SevenNet-l3i5 (machine-learned potential) run on YAl3O6 (space group C2/m) finished: volume of the conventional unit cell (20 atoms) = 234.5 Å³
PET-OMat-S (machine-learned potential) run on cubic Hg₄Pt (space group Im3̄m) finished: volume of the conventional unit cell = 259.0 Å³, number of formula units Z = 2
r2SCAN run on tetragonal CaNb₄O₆ (space group P4/mmm) finished: cell volume V = 138.8 Å³, number of atoms in the cell = 11
PBEsol run on MnFeCo2Ni4 (space group Pmm2) finished: unit cell volume = 85.35 Å³, number of atoms in the cell = 8